Simulation summary

1. amorphous O0.5714In0.1429Ga0.1429Zn0.1429, H atom occupying an O site, mean of the individual site values, E_F at the valence band top, Δμ = 0 relative to the H2 and O2 molecules: DFT-HSE06 (remark: this method failed its lab check; a learned potential made the glass) formation energy (charge +1) 0.68 eV
2. amorphous O0.625Al0.25Si0.125, In atom occupying an Al site, mean over defect sites, Fermi level at the valence band maximum, referenced to tetragonal In and face-centred cubic Al: DFT-r2SCAN (remark: the same calculation in HSE06 failed its lab check; a learned potential made the glass) formation energy (charge +1) 4.24 eV, formation energy (charge 0) 4.16 eV, formation energy (charge -1) 7.87 eV, formation energy (charge -2) 11.17 eV
3. amorphous O0.625Al0.25Hf0.125, Al-site vacancy, E_F = E_VBM, μ_Al = E(fcc Al) per atom, average over sites: DFT-r2SCAN (remark: the same calculation in HSE06 failed its lab check; a learned potential made the glass) formation energy (charge -1) 11.48 eV, formation energy (charge -2) 12.44 eV, formation energy (charge -3) 13.53 eV
4. amorphous In2O3, interstitial C, mean over sites, Fermi level at the valence band's top, against graphite: DFT-r2SCAN (remark: the same calculation in HSE06 failed its lab check; a learned potential made the glass) formation energy (charge +4) -4.68 eV, formation energy (charge -2) 8.42 eV
5. amorphous O0.6Sc0.4, Mg atom occupying a Sc site, site-averaged, E_F at VBM, referenced to hcp Mg and hcp Sc: DFT-r2SCAN (remark: the same calculation in HSE06 failed its lab check; a learned potential made the glass) formation energy (charge 0) 4.46 eV, formation energy (charge -1) 4.70 eV
6. amorphous O0.6364Zr0.1818Al0.1818, C atom occupying an Al site, site-mean value, E_F = 0 eV relative to the VBM, reservoirs graphite and cubic close-packed Al: DFT-r2SCAN (remark: the same calculation in HSE06 failed its lab check; a learned potential made the glass) formation energy (charge +1) 3.96 eV, formation energy (charge 0) 7.54 eV, formation energy (charge -1) 9.88 eV
7. amorphous O0.6667Zr0.3333, native O interstitial, averaged over sites, E_F = E_VBM, relative to O2 molecules: DFT-r2SCAN (remark: the same calculation in HSE06 failed its lab check; a learned potential made the glass) formation energy (charge +1) 0.03 eV, formation energy (charge 0) 0.51 eV, formation energy (charge -1) 1.94 eV, formation energy (charge -2) 2.67 eV
8. amorphous Si–N (42.9 at.% Si and 57.1 at.% N), Pt interstitial, E_F = E_VBM, μ_Pt = E(fcc Pt) per atom, average over sites: DFT-r2SCAN (remark: the same calculation in HSE06 failed its lab check in oxides; a learned potential made the glass) formation energy (charge +2) 1.84 eV, formation energy (charge +1) 2.00 eV, formation energy (charge 0) 2.28 eV, formation energy (charge -1) 5.00 eV